We ran r²SCAN+U+rVV10 on copper rhenium oxide (CuReO$_{4}$) (space group P-43m) and found that its cell volume V (Z = 1) is 79.56 Å³.
When Mg3Zn5S5Se3 (space group P3m1) is calculated with DFT-LDA, the cell volume is 336.0 Å³ and the number of formula units Z is 1.
When MoSeTe (space group P3m1) is calculated with rev-vdW-DF2, the unit cell volume (Z = 4) is 275.6 Å³ and the volume per atom is 22.97 Å³.
We ran GGA-PBE on V$_{2}$CrSi$_{3}$B$_{3}$ (space group Cmcm) and found that its unit-cell volume is 357.8 Å³, its number of atoms in the cell is 36 and its volume per atom is 9.940 Å³.